r²SCAN run on WAl12 in Im-3, #204 finished: unit cell volume (Z = 2) = 428.5 Å³, volume per atom = 16.48 Å³
PBEsol run on Ba2SnTiO6 in Fm-3m, #225 finished: unit cell volume (Z = 4) = 534.7 Å³
PBEsol run on MgZrZnSn in P-1, #2 finished: unit cell volume (4 atoms) = 76.44 Å³, volume per atom = 19.11 Å³
HSE06 run on RbAuF6 in R-3m finished: unit cell volume (hexagonal axes) = 423.8 Å³, number of formula units Z = 3
r2SCAN+rVV10 run on Ni2Ga2Al in P-3m1 finished: unit cell volume = 66.92 Å³, number of formula units Z = 1
r2SCAN+rVV10 run on CsRbNaSb in P-3m1, #164 finished: unit cell volume (Z = 2) = 339.4 Å³
r2SCAN+D3(BJ) run on WMo3Se3Te5 in Pm, #6 finished: unit cell volume (12 atoms) = 286.2 Å³, volume per atom = 23.85 Å³
HSE12 run on ZrCu4Ga in F-43m, #216 finished: unit cell volume (24 atoms) = 336.6 Å³